Computed values

* Y2SnS (R-3m): r²SCAN formation energy relative to the convex hull 89 meV per atom, cohesive energy 5.12 eV per atom, N(EF) 0.38 per eV per atom, γ_bare 3.60 mJ/(mol K²), ρ 5.32 g/cc, formation enthalpy with spin-orbit coupling -1.505 eV per atom
* Mn3Si (Pmmn), (100) surface, 8.2 Å film: PBEsol+DMFT γ 34.860 mJ/(mol K²)
* CoZn2 (P-3m1): PBEsol+DMFT γ 23.094 mJ/(mol K²)
* Ra2LaIrO6 (Fm-3m): r²SCAN formation energy relative to the convex hull 0.0 meV per atom, cohesive energy 5.59 eV per atom, N(EF) 0.33 per eV per atom, γ_bare 7.8 mJ/(mol K²), ρ 9.01 g/cc, formation enthalpy with spin-orbit coupling -2.500 eV per atom
* Cu4CrSe4 (I-42m): r²SCAN vibrational entropy at 50 K 45.0 J/(mol K), vibrational entropy at 100 K 127.8 J/(mol K), vibrational entropy at 200 K 253.8 J/(mol K), vibrational entropy at 298 K 336.6 J/(mol K), vibrational entropy at 600 K 489.6 J/(mol K), vibrational entropy at 1000 K 603.9 J/(mol K)
* CrRhAsO6 (P-31c): r²SCAN+U formation energy relative to the convex hull 91 meV per atom, N(EF) 0.39 per eV per atom, γ_bare 8.28 mJ/(mol K²), ρ 6.24 g/cc
* Co3PtSi8 (Pm-3m): r²SCAN orientation-averaged linear thermal expansion coefficient αL(300 K) 8.027 ppm/K, average Grüneisen parameter at 300 K 1.749, Cp(300 K) 259.6 J/(mol K), S(298.15 K) 258.1 J/(mol K)
* Nb6InBi (Pm-3): PBEsol+DMFT γ 39.248 mJ/(mol K²)
* Na3OsBr8 (C222): r²SCAN+rVV10 formation energy relative to the convex hull 86 meV per atom, cohesive energy 2.91 eV per atom, N(EF) 0.40 per eV per atom, γ_bare 11.4 mJ/(mol K²), ρ 4.19 g/cc, formation enthalpy with spin-orbit coupling -0.922 eV per atom
* Y3Ni4 (Immm): r²SCAN formation energy relative to the convex hull 8 meV per atom, cohesive energy 4.79 eV per atom, N(EF) 0.74 per eV per atom, γ_bare 12.18 mJ/(mol K²), ρ 6.33 g/cc
* Sc2RuInC (P4/mmm): r²SCAN formation energy relative to the convex hull 12 meV per atom, cohesive energy 5.45 eV per atom, N(EF) 0.52 per eV per atom, γ_bare 6.10 mJ/(mol K²), ρ 6.35 g/cc
* Fe7Ir (I4/mmm): r²SCAN formation energy relative to the convex hull 0.0 meV per atom, cohesive energy 5.07 eV per atom, N(EF) 0.59 per eV per atom, γ_bare 11.04 mJ/(mol K²), ρ 9.90 g/cc, formation enthalpy with spin-orbit coupling -0.094 eV per atom